{"formula": "Zr2CoSi2", "sg": "C2/m", "case": "-3% uniaxial strain along [100], other dimensions held", "xc": "DFT (r2SCAN)", "lowest optical-branch frequency at the BZ center (negative for an imaginary mode) [cm⁻¹]": 118.1}
{"formula": "niobium gallium carbide MAX phase", "case": "+2.4% biaxial strain in the (11-20) plane", "xc": "hybrid DFT (HSE06)", "lowest optical-branch frequency at the BZ center (negative for an imaginary mode) [cm⁻¹]": 75.97}
{"formula": "orthorhombic InGa₃NAs₃", "sg": "Amm2, orthorhombic", "xc": "DFT (r2SCAN)", "lowest optical-branch frequency at the BZ center (negative for an imaginary mode) [cm⁻¹]": 23.05}
{"formula": "orthorhombic Mg₃HgS₃Te", "sg": "Pmm2, orthorhombic", "xc": "DFT (r2SCAN)", "lowest optical-branch frequency at the BZ center (negative for an imaginary mode) [cm⁻¹]": 21.06}
{"formula": "hexagonal LiAgSe", "sg": "P6₃/mmc, hexagonal", "xc": "DFT (LDA)", "remark": "doubtful: it relaxed to a cell whose proportions differ from the given one's by over 8%", "lowest optical-branch frequency at the BZ center (negative for an imaginary mode) [cm⁻¹]": -74.15}
{"formula": "tetragonal FrNa₂AsO₄", "sg": "I4̄2m, tetragonal", "xc": "r2SCAN+D3(BJ)", "lowest optical-branch frequency at the BZ center (negative for an imaginary mode) [cm⁻¹]": 69.21, "average high-frequency dielectric constant": 2.727, "direction-averaged n(0)": 1.651, "birefringence Δn (ne − no)": 0.007}
{"formula": "orthorhombic Cs₂Pd₂PtSe₄", "sg": "Fmmm, orthorhombic", "xc": "DFT (PBEsol)", "lowest optical-branch frequency at the BZ center (negative for an imaginary mode) [cm⁻¹]": 44.39}
{"formula": "In3AlN3Sb", "sg": "Cm", "xc": "DFT (r2SCAN)", "lowest optical-branch frequency at the BZ center (negative for an imaginary mode) [cm⁻¹]": 76.66}